First-principles data

formula  symmetry  method  specific heat capacity at 300 K [J g⁻¹ K⁻¹]  electronic specific heat C_el [J/(mol K)]
hexagonal YPtP  P-6m2, No. 187  r²SCAN  0.227  0.6
β-MoB2  R-3m  r²SCAN  0.416  0.6
orthorhombic CaAg₂  Imma, No. 74  r²SCAN  0.295  0.6
delta-Ni₂Al₃  -  r²SCAN  0.563  1.0
MnP-type NiGe  -  r²SCAN  0.364  0.4
TaW7  Im-3m  r²SCAN  0.131  1.6
orthorhombic MoGe₂  Pnma, No. 62  r²SCAN  0.290  0.3
β-WB  -  r²SCAN  0.198  0.6
ThCr2Si2-type SmIr₂Si₂  -  r²SCAN  0.193  1.0
tetragonal Ta₃B₂  P4/mbm, No. 127  r²SCAN  0.180  1.0
trigonal MnFeGe  P-3m1, No. 164  r²SCAN  0.398  1.2
Zr3AlN  Cmcm  r²SCAN  0.354  2.0
tetragonal Hf₂Si  I4/mcm, No. 140  r²SCAN  0.182  0.9
tetragonal Y₂MgCu₂  P4/mbm, No. 127  r²SCAN  0.381  3.5
hexagonal CoSn  P6/mmm, No. 191  r²SCAN  0.275  0.8
orthorhombic Ru₃IrO₈  Immm, No. 71  r²SCAN  0.347  4
rhombohedral Ta₆Zn₇  R-3m, No. 166  r²SCAN  0.205  4
Ga  Cmce  r²SCAN  0.355  0.1
Zr4N  Cmce  r²SCAN  0.299  2.0
C15b HfNi₅  -  r²SCAN  0.306  3.6
monoclinic Fe₂Al₉  P2₁/c, No. 14  r²SCAN  0.710  3
MgPt5As  P4/mmm  r²SCAN  0.160  2.1
hexagonal Ru₂B₃  P6₃/mmc, No. 194  r²SCAN  0.366  0.5
hexagonal TaFeB  P-62m, No. 189  r²SCAN  0.249  0.9
rock-salt TaC  Fm-3m, No. 225  r²SCAN  0.197  0.4
delafossite CoPtO₂  -  r2SCAN+U  0.246  0.4
1T-Ta2CS2  P-3m1  r2SCAN+rVV10  0.237  1.0
hexagonal YSi₂  P6/mmm, No. 191  r²SCAN  0.506  1.2
Pd3In7  Im-3m  r²SCAN  0.224  2
TiTaC2  P4/mmm  r²SCAN  0.289  0.8
A15 V₃Ir  -  r²SCAN  0.270  1.6
rock-salt NbC  -  r²SCAN  0.366  0.6